AgGaGeS$_4$ (I$\bar{4}$), Ag antisite on the Ga site by r2SCAN with HSE06 band edges => d$_{FC}$ (hole capture, initial charge state -2) 0.17 eV, free-to-bound emission linewidth at 300 K (hole capture in charge state -2) 0.22 eV